LaNiSn2 [Cmcm] was studied in r2SCAN, where its % change in a per 1% change in cell volume equals 0.45, its percentage b-axis strain at 1% volumetric strain equals 0.26 and its percent change in lattice parameter c per 1% change in volume equals 0.30. TiF3 [C2/c] was studied in r2SCAN+U, where its % change in a per 1% change in cell volume equals 0.65, its percentage b-axis strain at 1% volumetric strain equals 0.49 and its percent change in lattice parameter c per 1% change in volume equals 0.11. ZnAlSbTe [R3m] was studied in r2SCAN+rVV10, where its % change in a per 1% change in cell volume equals 0.34 and its percent change in lattice parameter c per 1% change in volume equals 0.32. Within r2SCAN+rVV10, Ge2TeSe [Pm] is found to have a % change in a per 1% change in cell volume of 0.55, a percentage b-axis strain at 1% volumetric strain of 0.13 and a percent change in lattice parameter c per 1% change in volume of 0.36. Within r2SCAN, Ba4Ir3NbO12 [R-3m] is found to have a % change in a per 1% change in cell volume of 0.38 and a percent change in lattice parameter c per 1% change in volume of 0.24. Co2FeAl [P4/mmm] was studied in r2SCAN, where its % change in a per 1% change in cell volume equals 0.33 and its percent change in lattice parameter c per 1% change in volume equals 0.35. SnTa3S6 [P6_3/mcm] was studied in r2SCAN, where its % change in a per 1% change in cell volume equals 0.23 and its percent change in lattice parameter c per 1% change in volume equals 0.53. NiAs-type CuSn [P6_3/mmc] was studied in r2SCAN, where its % change in a per 1% change in cell volume equals 0.34 and its percent change in lattice parameter c per 1% change in volume equals 0.33.